Computed values

Calculations on As4Hf2Ni4Ti [#6] with r²SCAN yield a Hf 5d electron count per atom (filled states) of 3.2, an EF-referenced center of mass of the occupied Hf 5d partial DOS of -3.37 eV, a Ti 3d electron count per atom (filled states) of 3.0, an EF-referenced center of mass of the occupied Ti 3d partial DOS of -2.39 eV, a Ni 3d electron count per atom (filled states) of 8.9 and an EF-referenced center of mass of the occupied Ni 3d partial DOS of -2.37 eV.
Calculations on Ga2Sc5Sn [#140] with r²SCAN yield a total spin magnetic moment with spin-orbit coupling of 0.78 μB per formula unit.
With r2SCAN+rVV10 with HSE06 band edges, we obtain for I4/mmm Ca4P2O(001) on P4/nmm NdSF(001) (remark: 4f levels left out) a valence-band edge of Ca4P2O above that of NdSF of 1.95 eV and a conduction-band edge of Ca4P2O above that of NdSF of 1.93 eV.
Calculations on Ba4Sb2O(001) deposited on Ge2ON2(110) with r2SCAN+rVV10 yield a work per unit area to separate the interface into two free surfaces of 2.39 J/m^2, a minimum interfacial distance of 2.56 Å and an interfacial dipole energy of -0.885 eV.
Calculations on Fe9Ge [C2/m] (+2.4% uniaxial strain along [001], other dimensions held) with r²SCAN yield a density of states within about 0.2 eV of the Fermi energy of 0.416 states/eV per atom, a spin polarization around the Fermi energy of -15.71 % and a largest local spin magnetic moment μ_spin of 2.615 Bohr magnetons.
Calculations on Ba2H2Se [#139] (cell parameters taken from Sr2SeH2) with HSE06 yield a calculated energy gap of 2.92 eV.
With r²SCAN, we obtain for NiP3Si2 [#44] a Δa/a (%) per 1% ΔV/V of 0.39, a Δb/b (%) per 1% ΔV/V of 0.32 and an axial strain εc (%) at a volume strain of 1% of 0.29.
With r2SCAN+rVV10, we obtain for C16H16N2O4S [#4] an energy above the ground-state hull of 333 meV/atom, a crystal binding energy relative to isolated atoms of 4.84 eV per atom and a mass per unit volume of 1.47 g/cc.
With HSE06, we obtain for Ga4BiAs3 [P-43m] a calculated energy gap of 0.32 eV.
Calculations on PSe [#12] (T = 300 K) with r2SCAN+rVV10 yield a lattice thermal conductivity (κl) along [100] of 0.88 W m⁻¹ K⁻¹, a lattice thermal conductivity along the b axis of 13 W m⁻¹ K⁻¹ and a κL along c of 1.1 W m⁻¹ K⁻¹.
Calculations on a Nd2S5U(011) slab [#62] (top layer Nd, then S) with r²SCAN (remark: 4f levels left out) yield a mean in-plane tensile surface stress of 1.1 N/m.
With HSE06+SOC, we obtain for Ag2HgS4Sn [#121] an intrinsic S at T = 600 K (DOS scattering model) of -796 μV/K and an intrinsic S at T = 900 K (DOS scattering model) of -521 μV/K.
Calculations on substitutional Cl on the S site (ClS) in Ag2GeHgSTe3 [#8] (on 1 of 4 sublattice sites) with N12 yield a calculated HOMO-LUMO gap of 0.000 eV.
Calculations on ω-Fe [P6/mmm] with r²SCAN yield a real part ε1 of the complex permittivity for 633 nm light of -0.64 and an absorptive part ε2 of the complex permittivity for 633 nm light of 22.
With r²SCAN, we obtain for Ba4AgIn [C2/c] a formation energy per atom of -0.27 eV per atom.
With r²SCAN, we obtain for Cr3SSe3 [#8] a C46 of -7.9 GPa.
With r²SCAN, we obtain for In2Ni9V [#123] a saturation magnetisation μ_0M_s of 0.059 T and a P(EF) of -69 %.
Calculations on a La2NiO6Os(0001) slab [#148] with r²SCAN (remark: perhaps lowered by a distortion) yield a surface energy σ of 1.17 J/m^2.
With r²SCAN, we obtain for a PuRh2Si2(103) slab [#139] (top layer Rh, then Si) a surface energy σ of 1.65 J/m^2.
With r2SCAN with HSE06 band edges, we obtain for interstitial Cu in monoclinic Cu2SiS3 [Cc] (in the growth that favours it most) a defect formation energy at the valence band maximum (q = +1) of 0.56 eV, a defect formation energy at the valence band maximum (q = 0) of 2.45 eV and a defect formation energy at the valence band maximum (q = -1) of 4.08 eV.
With HSE06, we obtain for Cu3NaSe4Ti [#215] a calculated energy gap of 2.40 eV.
With r²SCAN, we obtain for tetragonal SrC2 [I4/mmm] a highest polar longitudinal optical phonon frequency of 346 cm-1.
Calculations on a randomly substituted solid solution of Ca4Bi1.467Sb0.533O [#139] with r2SCAN+rVV10 yield a mean Ca–Bi NN distance of 3.31 Å and a mean Ca–Sb NN distance of 3.28 Å.
Calculations on O7Sn2Tb2 [#227] with r²SCAN yield a modulus of rigidity (G) of 103 GPa and a modulus of elasticity in tension of 262 GPa.
Calculations on N at an interstitial site (N_i) in Co24Pt5 [#217] with r²SCAN yield an Eb of one added N atom of -0.79 eV, a relaxation volume of one N interstitial of 6.1 Å3 and a change in the cell's net magnetic moment due to a single nitrogen interstitial of 0.38 Bohr magnetons.
With r²SCAN, we obtain for CaCu6Y2 [#191] a hyperbolic spectral bandwidth Δ(ħω) of 0.00 eV and a ⟨ε2^inter⟩ (800–2500 nm) of 37.
Calculations on BaLaSi [#62] with r²SCAN yield an abs(CQ) for La of 43.9 MHz, a highest ν_NQR(La) of 8.79 MHz, a principal component of the electric field gradient at the silicon site of 0.61 ×10²¹ V/m² and an electric field gradient asymmetry η at the silicon nucleus of 0.04.
Calculations on Li on Mg's site in Cu2MgSiSe3S [Cm] with r2SCAN with HSE06 band edges yield a trap level Et − Ev (0/-1) of 0.14 eV and a trap depth Ec − Et (0/-1) of 2.08 eV.
With r²SCAN, we obtain for B11 TiAg [P4/nmm] a modulus of rigidity (G) of 47.0 GPa, a modulus of elasticity in tension of 124 GPa, a ν of 0.32, a mass per unit volume of 7.55 g/cc, a bulk modulus −V(∂P/∂V) of 115 GPa and a universal anisotropy index A^U of 0.97.
Calculations on Ag2Se2Sr [#164] with HSE06+SOC yield a S_undoped(900 K) of -546 μV/K.
Calculations on a CuLa4Mg(110) slab [#123] (10.4-Å-thick slab) with r²SCAN yield a surface energy σ of 0.77 J/m^2.
With r2SCAN+rVV10, we obtain for C24H24MnN6O10 [#2] a dNN(H–O) of 0.98 Å, a dNN(N–H) of 1.02 Å, a dNN(H–C) of 1.08 Å, a dNN(C–O) of 1.23 Å, a dNN(N–O) of 1.24 Å and a dNN(N–C) of 1.34 Å.